First-principles data

Within r2SCAN+rVV10 with HSE06 band edges, a calcium vacancy (V_Ca) in anti-Ruddlesden–Popper Ca4Bi2O (4c site (0, 0.5, 0)) is found to have a charge-state transition level (0/-) referenced to the VBM of 0.01 eV, a charge-state transition level (0/-) under the CBM of 1.42 eV, a charge-state transition level (-/2-) referenced to the VBM of 0.03 eV and a charge-state transition level (-/2-) under the CBM of 1.39 eV.
Within DD-RSH-CAM, a lithium-on-zinc substitution (Li_Zn) in zinc selenite (Pnma) (remark: further charges may be stable) is found to have a charge-state transition level (0/-) referenced to the VBM of 1.17 eV and a charge-state transition level (0/-) under the CBM of 5.15 eV.
As on Zn's site in K4ZnAs2 (R-3m) was studied in HSE06, where its charge-state transition level (+/0) referenced to the VBM equals 0.45 eV and its charge-state transition level (+/0) under the CBM equals 0.98 eV.
Within r2SCAN with HSE06 band edges, a chlorine-on-oxygen substitution (Cl_O) in ditin(II) oxide sulfate (P-42_1c) (reduced coordinates (0.15, 0.32, 0.44), position 8e) is found to have a charge-state transition level (+/-) referenced to the VBM of 1.77 eV and a charge-state transition level (+/-) under the CBM of 2.82 eV.
Within r2SCAN with HSE06 band edges, a calcium-on-yttrium substitution (Ca_Y) in Y6SeO12 (R-3) is found to have a charge-state transition level (0/-) referenced to the VBM of 1.24 eV and a charge-state transition level (0/-) under the CBM of 2.68 eV.
A terbium-on-zinc substitution (Tb_Zn) in zinc-blende ZnTe was studied in HSE06 (remark: 4f levels left out), where its charge-state transition level (+/-) referenced to the VBM equals 2.17 eV and its charge-state transition level (+/-) under the CBM equals 0.15 eV.
The lithium self-interstitial (Li_i) in lithium hexahydridoplatinate(IV) (Fm-3m) was studied in r2SCAN with HSE06 band edges, where its charge-state transition level (+/0) referenced to the VBM equals 3.86 eV and its charge-state transition level (+/0) under the CBM equals 0.03 eV.
The bismuth self-interstitial (Bi_i) in SrBi2O6 (P-31m) was studied in r2SCAN with HSE06 band edges (remark: further charges may be stable), where its charge-state transition level (3+/2+) referenced to the VBM equals 2.03 eV, its charge-state transition level (2+/+) referenced to the VBM equals 2.12 eV, its charge-state transition level (2+/+) under the CBM equals 0.65 eV, its charge-state transition level (+/0) referenced to the VBM equals 2.72 eV and its charge-state transition level (+/0) under the CBM equals 0.05 eV.
A beryllium vacancy (V_Be) in Cd3BeS4 (I-42m) was studied in HSE06, where its charge-state transition level (4+/2+) referenced to the VBM equals 0.00 eV, its charge-state transition level (4+/2+) under the CBM equals 2.70 eV, its charge-state transition level (2+/0) referenced to the VBM equals 0.69 eV, its charge-state transition level (2+/0) under the CBM equals 2.01 eV, its charge-state transition level (0/2-) referenced to the VBM equals 1.30 eV and its charge-state transition level (0/2-) under the CBM equals 1.40 eV.
The selenium self-interstitial (Se_i) in ordered Mg0.25Cd0.75Se (P-43m) was studied in HSE06, where its charge-state transition level (2+/+) referenced to the VBM equals 0.13 eV, its charge-state transition level (2+/+) under the CBM equals 1.91 eV, its charge-state transition level (+/0) referenced to the VBM equals 0.42 eV and its charge-state transition level (+/0) under the CBM equals 1.62 eV.
Within r2SCAN with HSE06 band edges, interstitial Cs in Cs3ZnH5 (I4/mcm) is found to have a charge-state transition level (+/0) referenced to the VBM of 3.61 eV and a charge-state transition level (+/0) under the CBM of 0.10 eV.
Mo on As's site in CsPbAsO4 (P21/m) was studied in HSE06 (remark: further charges may be stable), where its charge-state transition level (+/0) referenced to the VBM equals 3.60 eV, its charge-state transition level (+/0) under the CBM equals 1.13 eV, its charge-state transition level (0/-) referenced to the VBM equals 3.96 eV, its charge-state transition level (0/-) under the CBM equals 0.77 eV, its charge-state transition level (-/2-) referenced to the VBM equals 4.39 eV and its charge-state transition level (-/2-) under the CBM equals 0.34 eV.